## InGaSbP [P4/nmm]
r²SCAN results
conventional cell volume (8 atoms): 183.1 Å³

## YIn2AlO6 [R3]
r²SCAN results
cell volume (hexagonal axes, Z = 3): 353.3 Å³

## MgRhZn [P-62m]
PET-MAD-S 1.6 (machine-learned potential) results
unit cell volume (Z = 3): 143.0 Å³

## Pd3Te2Se6 [R-3]
r²SCAN results
volume of the unit cell (hexagonal axes, 33 atoms): 773.5 Å³

## GaIn2As3 [P3m1]
DFT-LDA results
unit cell volume: 311.4 Å³
number of atoms in the cell: 12

## Re6RuOs [P-6m2]
r²SCAN results
conventional cell volume (Z = 1): 115.7 Å³

## stannite Cu2HgSnSe4
SevenNet-l3i5 (machine-learned potential) results
volume of the conventional unit cell (Z = 2): 408.9 Å³

## La4Ni6Pt2SiGe7 [I-42m]
GGA-PBEsol results
unit cell volume: 680.8 Å³
number of formula units Z: 2